First-principles data

With r2SCAN, we obtain for intermetallic Y$_{6}$MnBi$_{2}$ (P$\bar{6}$2m, no. 189) a largest atomic moment of 3.93 μB, a magnetisation of 0.06 T, a size of the spin polarisation at Fermi level of 29 % and a lead of parallel spins over the best other order of 120 meV per magnetic atom.